| formula | space group | method | remark | result |
|---|---|---|---|---|
| Y2AuCu | Pmc21 | HSEsol | - | conventional cell volume (8 atoms) 179.1 Å³ |
| AlCuO2 | Pna21 | AM05 | - | conventional cell volume (16 atoms) 174.1 Å³ |
| HfCo2PdSi4 | Pm | SevenNet-0 (machine-learned potential) | - | conventional cell volume (Z = 1) 110.9 Å³ |
| TiSCl | Pmmn | r2SCAN+D4 | - | conventional cell volume 121.0 Å³; number of formula units Z 2 |
| Mo3Li4O8 | Cm | r2SCAN meta-GGA | - | conventional cell volume (Z = 2) 287.1 Å³ |
| BiSb3Si6S18 | P3 | DFT (PBEsol) | - | conventional cell volume (Z = 1) 710.6 Å³ |
| ordered Si0.5Sn0.5 | Pm-3m | GFN1-xTB (tight binding) | - | conventional cell volume (2 atoms) 34.41 Å³ |
| VCoO4 | C2/m | PET-OMat-S (machine-learned potential) | - | conventional cell volume (Z = 4) 264.0 Å³ |
| SnVSr2S6 | P-3m1 | DFT (PBEsol) | - | conventional cell volume (10 atoms) 221.0 Å³; volume per atom 22.10 Å³ |
| AlPt2Sr | Pnma | r2SCAN meta-GGA | - | conventional cell volume (16 atoms) 339.5 Å³ |
| NiAuS2 | C2/c | DFT (PBEsol) | - | conventional cell volume 264.9 Å³; number of formula units Z 4 |
| Cd2SiGeP4 | I-4 | r2SCAN meta-GGA | - | conventional cell volume 349.5 Å³; number of atoms in the cell 16; volume per atom 21.84 Å³ |
| RhC4N2H4Br2 | Cmmm | DFT-LDA | doubtful | conventional cell volume (26 atoms) 296.7 Å³ |
| InAl5N6 | P-3m1 | SevenNet-0 (machine-learned potential) | - | conventional cell volume (12 atoms) 108.5 Å³ |
| Sn2Hg3Ag3 | Pmm2 | PET-OMAD-S (machine-learned potential) | - | conventional cell volume 168.3 Å³; number of formula units Z 1 |
| Ca3O5C | Pnma | r2SCAN meta-GGA | - | conventional cell volume 401.8 Å³; number of formula units Z 4; volume per atom 11.16 Å³ |